Computed values

* LuAlO3 (Pnma), compare: mixture: RPBE RPBE equilibrium volume 10.48 Å^3/atom, formation energy computed using the RPBE functional -3.048 eV/atom